r²SCAN+SOC predicts that p-type conduction in LiGa(NH₂)₄ [No. 4] has a Seebeck coefficient α for a doping density of 1e+18/cm³ at 600 K of 715 uV/K, a Seebeck coefficient α for a doping density of 1e+19/cm³ at 600 K of 517 uV/K, a Seebeck coefficient α for a doping density of 1e+20/cm³ at 600 K of 320 uV/K and a Seebeck coefficient α for a doping density of 1e+21/cm³ at 600 K of 136 uV/K.